Calculations on the (110) C1b MnNiSb surface with r2SCAN meta-GGA yield a surface energy σ of 1.31 J/m2.

Calculations on the (010) surface of CaMo2O7 (P21) with r2SCAN meta-GGA yield a surface energy σ of 0.18 J/m2.

Calculations on the (001) surface of MgHf5N6 (C2/m) (ending in half a plane of MgHf2 over 3 N) with r2SCAN meta-GGA yield a surface energy σ of 2.51 J/m2.

Calculations on the (11-20) trigonal Ba1 Nb1 O6 Rh1 surface (P312) (t_film = 5.3 Å) with r2SCAN meta-GGA yield a surface energy σ of 0.64 J/m2.

Calculations on the (11-20) hexagonal Ga1 In1 Se3 surface (P6_1) with r2SCAN meta-GGA yield a surface energy σ of 0.34 J/m2.

Calculations on the (0001) surface of Cu(CO)(BF4) (R3m) with r2SCAN meta-GGA yield a surface energy σ of 0.04 J/m2.

Calculations on the (100) monoclinic As1 S3 Sc6 surface (P2_1/m) with r2SCAN meta-GGA yield a surface energy σ of 1.10 J/m2.

Calculations on the (20-1) monoclinic N8 Sn3 Ta1 Zn4 surface (Cm) with r2SCAN meta-GGA yield a surface energy σ of 0.88 J/m2.

With r²SCAN+rVV10, we obtain for the (10-13) trigonal thallium(I) selenide surface (P-3m1) (remark: perhaps lowered by a distortion) a surface energy σ of 0.27 J/m2.

Calculations on the (100) tetragonal N1 Ti1 V1 surface (P4/nmm) (t_film = 7.5 Å) with SevenNet-l3i5 (machine-learned potential) yield a surface energy σ of 2.64 J/m2.

With r²SCAN+U, we obtain for the (411) cubic B6 Mn4 O12 Te1 surface (I-43m) (remark: may be polar) a surface energy σ of 0.90 J/m2.

Calculations on the (102) orthorhombic Ba1 Se4 Ta2 surface (Pbcm) with r2SCAN meta-GGA yield a surface energy σ of 0.65 J/m2.

Calculations on the (101) tetragonal Cs2 K1 surface (P4_2/mnm) with r2SCAN meta-GGA yield a surface energy σ of 0.08 J/m2.

Calculations on the (110) cubic Nb1 O1 Zr3 surface (Pm-3m) with r²SCAN+rVV10 yield a surface energy σ of 2.17 J/m2.

With r2SCAN meta-GGA, we obtain for the (11-20) rhombohedral Mn1 O3 Tc1 surface (R3c) a surface energy σ of 1.54 J/m2.

With r2SCAN meta-GGA, we obtain for the (20-23) hexagonal Sm1 Tl1 Zn1 surface (P6_3/mmc) (terminated by half a layer of Sm over Zn) a surface energy σ of 1.10 J/m2.

Calculations on the (010) triclinic silver(II) triflate surface (P-1) (terminated by O over F) with r²SCAN+rVV10 yield a surface energy σ of 0.17 J/m2.

Calculations on the (10-1) surface of Gd3CI3 (P21/m) (ending in 2 I over Gd) with r²SCAN+rVV10 yield a surface energy σ of 0.34 J/m2.

Calculations on the (01-12) trigonal Br1 I6 Nb3 Te1 surface (P3m1) with r²SCAN+rVV10 yield a surface energy σ of 0.27 J/m2.

Calculations on the (201) orthorhombic Ge1 Te3 Y4 surface (Cmmm) with r²SCAN+rVV10 yield a surface energy σ of 0.69 J/m2.

With r2SCAN meta-GGA, we obtain for the (001) surface of CdTiO3 (Pnma) a surface energy σ of 1.07 J/m2.

With DFT (PBEsol), we obtain for the (110) surface of Cr7C3 (Pnma) (no spin) a surface energy σ of 3.50 J/m2.

Calculations on the (100) orthorhombic Au2 Hg1 surface (Immm) with r²SCAN+rVV10 yield a surface energy σ of 0.87 J/m2.

With r2SCAN meta-GGA, we obtain for the (10-12) hexagonal B1 Bi3 O9 Te1 surface (P6_3) a surface energy σ of 0.58 J/m2.